Calculated properties

Compound, Symmetry, Functional, La 5d PDOS at EF (states/eV/La atom), La 4f PDOS at EF (states/eV/La atom), Al 3p PDOS at EF (states/eV/Al atom)
La5Mg2Al, I4/mmm, r²SCAN, 1.28, 0.13, 0.75